Calculations on In3Ga2AsSb4 (R3m) (+0.5% biaxial strain in the (0001) plane) with r2SCAN yield a lattice strain Δd/d0 of the (0001) planes of -0.262 %. Calculations on Co₂Fe₂Pd₃ (No. 160) ((0001) biaxial strain, ε = +0.8%) with PBEsol yield a lattice strain Δd/d0 of the (0001) planes of -0.750 %. Calculations on S₂Se₆Te₂Ti₅ (No. 156) ((0001) biaxial strain, ε = +2%) with r²SCAN+rVV10 yield a lattice strain Δd/d0 of the (0001) planes of -1.310 %. With r2SCAN, we obtain for PbRhSc₃SiY₃ (No. 174) ((0001) biaxial strain, ε = -3.6%) a lattice strain Δd/d0 of the (0001) planes of 4.344 %. Calculations on B₂Ir₃Pu (No. 191) ((0001) biaxial strain, ε = +1.6%) with PBEsol yield a lattice strain Δd/d0 of the (0001) planes of -1.161 %. Calculations on hafnium nitride (No. 189) ((0001) biaxial strain, ε = -1.5%) with r2SCAN yield a lattice strain Δd/d0 of the (0001) planes of 0.735 %.